HSE12 predicts that monoclinic CrScW4 in Cm (P = 1.5 GPa) has a DOS within ~0.2 eV of E_F of 0.493 states/eV per atom. PBEsol gives tetragonal Cd5Sc4Ti in P4/mmm a DOS within ~0.2 eV of E_F of 1.099 states/eV per atom, a spin polarisation of the electronic states near the Fermi level of -2.65 % and a maximum atom-resolved spin moment of 0.394 μ_B. HSE06 predicts that tetragonal Ag2CaSn2 in I4/mmm has a DOS within ~0.2 eV of E_F of 0.300 states/eV per atom. SCAN gives tetragonal Al3Co2Mg in P4/mmm (constrained to the MgRu2Al3 lattice) a DOS within ~0.2 eV of E_F of 0.306 states/eV per atom, a spin polarisation of the electronic states near the Fermi level of 14.49 % and a maximum atom-resolved spin moment of 0.887 μ_B. PBEsol gives monoclinic CCr2Sc2Si2 in C2/m (uniaxially strained by +1% along [001]) a DOS within ~0.2 eV of E_F of 0.388 states/eV per atom, a strain energy E_s of 0.647 meV/atom and a stress along the uniaxial loading direction (positive for tension) of 1.534 GPa. r2SCAN predicts that ZrAgAu4 in F-43m (on the lattice of ZrAgCu4) has a DOS within ~0.2 eV of E_F of 0.352 states/eV per atom. AM05 predicts that β1-Ni3Si (uniaxially strained by +2% along [110]) has a DOS within ~0.2 eV of E_F of 0.558 states/eV per atom and a mean carrier speed at the Fermi energy of 1.510 10⁵ m/s. r2SCAN gives orthorhombic Ge6TaW2 in C222 a DOS within ~0.2 eV of E_F of 0.324 states/eV per atom. optB88-vdW gives cubic CrIrTiZn in F-43m (-3% [001] uniaxial strain, lateral dimensions fixed) a DOS within ~0.2 eV of E_F of 0.266 states/eV per atom, a mean carrier speed at the Fermi energy of 2.279 10⁵ m/s, a spin polarisation of the electronic states near the Fermi level of -67.73 % and a maximum atom-resolved spin moment of 2.717 μ_B. r2SCAN predicts that tetragonal Cd2TiZn in P4/mmm (constrained to the TiZnIn2 lattice) has a DOS within ~0.2 eV of E_F of 0.600 states/eV per atom, a mean carrier speed at the Fermi energy of 4.677 10⁵ m/s, a spin polarisation of the electronic states near the Fermi level of -23.59 % and a maximum atom-resolved spin moment of 1.167 μ_B. r2SCAN gives tetragonal AlCaZn3 in I4mm (constrained to the SrZn3Al lattice) a DOS within ~0.2 eV of E_F of 0.410 states/eV per atom, a ħω_p (directional average) of 6.459 eV, a bare in-plane plasma frequency ω_p,ab of 6.274 eV, a Drude ħω_p (c-axis component) of 6.816 eV, a ⟨ρλ⟩ (orientational average) of 10.93 10⁻¹⁶ Ω m² and a (ρλ)_ab of 10.92 10⁻¹⁶ Ω m². HSE06 gives orthorhombic CN3Nb2Zr2 in Cmmm a DOS within ~0.2 eV of E_F of 0.267 states/eV per atom. PBEsol gives rhombohedral NiRhSi4 in R-3m a DOS within ~0.2 eV of E_F of 0.190 states/eV per atom, a G_VRH of 47.05 GPa, an isotropic Young's modulus in the Voigt–Reuss–Hill (VRH) scheme of 129.2 GPa, a stiffness matrix element C11 of 236.5 GPa, a stiffness matrix element C12 of 136.7 GPa and a stiffness matrix element C13 of 128.6 GPa. r2SCAN predicts that monoclinic C3Mo2Ta2 in C2/m has a DOS within ~0.2 eV of E_F of 0.392 states/eV per atom. HSE06 predicts that tetragonal Co2GeSiSr2 in P4mm (constrained to the Sr2Rh2GeSi lattice) has a DOS within ~0.2 eV of E_F of 0.402 states/eV per atom. PBEsol gives trigonal AlAs2In2P in P-3m1 a DOS within ~0.2 eV of E_F of 0.482 states/eV per atom. HISS predicts that tetragonal LaNRh2Si2 in I4/mmm (biaxially strained by +1.5% in the (100) plane) has a DOS within ~0.2 eV of E_F of 0.249 states/eV per atom, a strain energy E_s of 6.732 meV/atom and an average in-plane stress (tensile positive) of 4.560 GPa. PBEsol predicts that orthorhombic Ni2W in Cmcm (biaxially strained by -1% in the (001) plane) has a DOS within ~0.2 eV of E_F of 0.735 states/eV per atom, a strain energy E_s of 4.447 meV/atom and an average in-plane stress (tensile positive) of -5.827 GPa. optPBE-vdW predicts that RhAu in I41/amd (on the lattice of RhNi) has a DOS within ~0.2 eV of E_F of 1.454 states/eV per atom and a mean carrier speed at the Fermi energy of 2.987 10⁵ m/s. WC gives tetragonal PtRu2Sc3 in P4/mmm a DOS within ~0.2 eV of E_F of 0.443 states/eV per atom. LDA predicts that trigonal CCr2N2Ta in P3m1 has a DOS within ~0.2 eV of E_F of 0.361 states/eV per atom. HSE06 predicts that cubic Mo3Ru in Pm-3n has a DOS within ~0.2 eV of E_F of 0.874 states/eV per atom. PBEsol gives trigonal BaEuIrZn6 in P3m1 (constrained to the BaCaIrZn6 lattice) a DOS within ~0.2 eV of E_F of 0.669 states/eV per atom, a spin polarisation of the electronic states near the Fermi level of 28.12 % and a maximum atom-resolved spin moment of 6.743 μ_B. BEEF-vdW predicts that cubic Co2LiSi in Fm-3m (constrained to the Co2FeSi lattice) has a DOS within ~0.2 eV of E_F of 0.611 states/eV per atom, a mean carrier speed at the Fermi energy of 3.708 10⁵ m/s, a G_VRH of 89.88 GPa, an isotropic Young's modulus in the Voigt–Reuss–Hill (VRH) scheme of 213.7 GPa, a stiffness matrix element C11 of 222.3 GPa and a stiffness matrix element C12 of 60.52 GPa.